formula  symmetry  system  theory  remark  result
RbPuGe2Cl8  No. 2  -  r2SCAN+U  -  Pu spin moment magnitude (with SOC) 4.53 μB; spin contribution to the total magnetic moment with SOC 4.85 μB per formula unit
MgTiAu2Si2  No. 187  using the MgScAu2Si2 cell parameters  PBEsol+DMFT  -  max. long-lived d moment (PM state) 0.270 μB; max. d-shell μ_inst 1.649 μB; quasiparticle mass enhancement 1.231
SnSbP  No. 8  -  DFT-HSE06  -  calculated E_g^SOC 0.00 eV
SrCuScTe2S  No. 63  -  r2SCAN + SOC  The undoped crystal's own electrons and holes change the coefficient by 10 μV/K or more up to 10¹⁸ per cm³ at 600 K and up to 10¹⁹ at 900 K, and the second set's often at heavier doping and lower temperature too. Those values hang on the gap, and on giving electrons and holes the same relaxation time. r2SCAN usually makes a gap too narrow. HSE06 gives these bands a gap of 0.90 eV  intrinsic c-axis thermopower at 300 K -218 μV/K; intrinsic c-axis thermopower at 600 K -178 μV/K; intrinsic c-axis thermopower at 900 K -144 μV/K